compound & space group & functional & plasma frequency [eV] & rms Fermi velocity ⟨v_F²⟩^(1/2) [×10⁵ m/s] & ρ·λ [×10⁻¹⁶ Ω m²] & plasma frequency along the direction where it is lowest [eV] & ω$_p$,max [eV] & ρλ product along the best axis [×10⁻¹⁶ Ω m²] \\
\hline
orthorhombic La$_2$InGe$_2$ & Pbam & r2SCAN meta-GGA & 2.34 & 3.82 & 36.4 & 1.44 & 3.30 & 18.4 \\
orthorhombic ScCu$_2$Si & Cmcm & r2SCAN meta-GGA & 4.37 & 5.22 & 14.2 & 3.59 & 5.18 & 10.7 \\
orthorhombic LaPtZn$_3$ & Cmcm & r2SCAN meta-GGA & 3.63 & 5.64 & 22.7 & 2.59 & 4.37 & 16.2 \\
rhombohedral Sr$_2$CaBiO$_6$ & R$\bar{3}$ & r2SCAN meta-GGA & 1.24 & 1.18 & 40.5 & 1.18 & 1.35 & 36.1 \\